Calculated properties

compound	space group	method	remark	E − E(Imma ordering) [meV per atom]
Zr2SeS	Aem2	DFT-r2SCAN	doubtful: it includes the strain energy of another functional's geometry	-7.680